First-principles data

Within vdW-DF-cx, the Zn_Ga defect in Nb2GaC MAX phase (P63/mmc) (substitution level 1/8) (remark: doubtful: it includes the strain energy of another functional's geometry) is found to have a substitution energy E_sub of 0.5 eV.
The In_Ni defect in FePt2Ni (P4/mmm) (substitution level 1/8) was studied in HSE06, where its substitution energy E_sub equals 0.1 eV.
The S_Se defect (site 2 of 3) in Cd3Se2Te (Fdd2) (substitution level 1/8) was studied in PET-OMat-S (machine-learned potential), where its substitution energy E_sub equals 0.0 eV.
The Ti_W defect in WPd3Cu2 (P4/mmm) (substitution level 1/4) was studied in PBEsol (remark: doubtful), where its substitution energy E_sub equals -1.1 eV.
The P_Te defect in AgCd2AlTe4 (I-42m) (substitution level 1/16) was studied in HSE06 (remark: doubtful: it includes the strain energy of another functional's geometry), where its substitution energy E_sub equals 1.9 eV.
Within PET-OMat-S (machine-learned potential), the In_Ge defect (site 1 of 2) in LaGe2TaO8 (I-4) (substitution level 1/4) is found to have a substitution energy E_sub of 1.0 eV.
Within HSE06, the S_N defect in Mn6CN2 (P-31m) (substitution level 1/6) (remark: doubtful: it includes the strain energy of another functional's geometry) is found to have a substitution energy E_sub of 0.3 eV.
The Bi_Te defect in a sheet of Te2SeO7 (substitution level 1/8) was studied in mBEEF (remark: doubtful: it includes the strain energy of another functional's geometry), where its substitution energy E_sub equals 0.9 eV.
Within AM05, the Ir_W defect in W2B (I4/mcm) (substitution level 1/16) (remark: doubtful: it includes the strain energy of another functional's geometry) is found to have a substitution energy E_sub of 0.3 eV.
Within HSE06, the Hf_Sc defect (next to 2 Cu and 10 Ga) in Sc3Cu2Ga9 (C2/m) (substitution level 1/6) (remark: doubtful: it includes the strain energy of another functional's geometry) is found to have a substitution energy E_sub of 0.8 eV.
Within optB88-vdW, the Hf_Lu defect in LuCuPbSe3 (Cmcm) (substitution level 1/6) (remark: doubtful: it includes the strain energy of another functional's geometry) is found to have a substitution energy E_sub of 1.6 eV.
Cr substituting for Fe in NaFeH3 (P63/mmc) (1 in 6) was studied in LDA (remark: doubtful: it includes the strain energy of another functional's geometry), where its substitution energy E_sub equals 0.5 eV.
Fe substituting for Co in TaRuCoAl (F-43m) (1 in 8) was studied in PET-OMat-S (machine-learned potential), where its substitution energy E_sub equals -0.1 eV.
Within HSE06, Cu substituting for Pd in PdAgZn2 (Fm-3m) (1 in 8) is found to have a substitution energy E_sub of 1.2 eV.
Within r²SCAN+D3(BJ), the I_S defect (site 2 of 5) in Hf4ZrS5Se5 (P3m1) (substitution level 1/15) is found to have a substitution energy E_sub of 1.1 eV.
The N_As defect in chalcopyrite CdGeAs2 (substitution level 1/16) was studied in r²SCAN+D3(BJ)-ATM, where its substitution energy E_sub equals 1.1 eV.